Calculated properties

PET-OMat-S (machine-learned potential) gives AgAuCuPd [I-4m2, #119] a lowest q = 0 optical phonon frequency ν_opt (minus sign if imaginary) of 102.8 cm^-1.
r²SCAN gives CuSiAsS [R3m] a lowest q = 0 optical phonon frequency ν_opt (minus sign if imaginary) of 77.47 cm^-1.
LDA predicts that sulfurous anhydride [Aea2, #41] has a lowest q = 0 optical phonon frequency ν_opt (minus sign if imaginary) of 98.68 cm^-1.
HSE06 predicts that GeOSr3 [Imma, #74] has a lowest q = 0 optical phonon frequency ν_opt (minus sign if imaginary) of 10.34 cm^-1.
PBEsol gives Al3BN2P2 [P3m1, #156] a lowest q = 0 optical phonon frequency ν_opt (minus sign if imaginary) of 86.55 cm^-1.
SevenNet-l3i5+D3(BJ) (machine-learned potential) gives Ca2Cu4Te3Se [Cm] a lowest q = 0 optical phonon frequency ν_opt (minus sign if imaginary) of 17.96 cm^-1.
PET-OMat-S (machine-learned potential) gives Cu5Sn [C2/m] (on the lattice of Pt5Sn) (remark: doubtful: it relaxed to a cell whose proportions differ from the given one's by over 8%) a lowest q = 0 optical phonon frequency ν_opt (minus sign if imaginary) of 27.00 cm^-1.
PBEsol gives Heusler Co2GaTa (-1.2% biaxial strain in the (001) plane) a lowest q = 0 optical phonon frequency ν_opt (minus sign if imaginary) of 179.0 cm^-1.